First-principles data

Cd2SnGeP4 [I-4, no. 82], cadmium-site vacancy (VCd), site 2c at 0 0.5 0.25, in the growth that favours it most; r²SCAN with HSE06 band edges (remark: further charges may be stable); E_f(q = +2, EF = E_VBM): 1.60 eV; E_f(q = +1, EF = E_VBM): 2.00 eV; E_f(q = 0, EF = E_VBM): 2.54 eV; E_f(q = -1, EF = E_VBM): 3.08 eV; E_f(q = -2, EF = E_VBM): 3.36 eV
CoBO3 [R-3c, no. 167], boron-site germanium (GeB), in equilibrium with the phases into which the crystal would decompose; r²SCAN with HSE06 band edges; E_f(q = +1, EF = E_VBM): 0.42 eV; E_f(q = 0, EF = E_VBM): 1.98 eV